Computed values

trigonal Hf$_{4}$Si$_{2}$CN (P$\bar{3}$m1, trigonal)
functional: PET-MAD-S 1.6 (machine-learned potential)
cell volume V: 121.7 Å³
number of atoms in the cell: 8
volume per atom: 15.22 Å³

half-Heusler SnCoTa (F$\bar{4}$3m, cubic)
functional: DFT (LDA)
cell volume V: 198.9 Å³
number of formula units Z: 4
volume per atom: 16.57 Å³

hexagonal GaScN$_{2}$ (P6$_{3}$mc, hexagonal)
functional: DFT-r2SCAN
cell volume V: 93.92 Å³
number of atoms in the cell: 8

inverse Heusler NiFe$_{2}$Si
functional: DFT-PBE
cell volume V: 181.1 Å³
number of atoms in the cell: 16
volume per atom: 11.32 Å³